Computed values

r2SCAN+U predicts that LiScVCl6 [P-31c] has a formation energy of -2.06 eV/atom.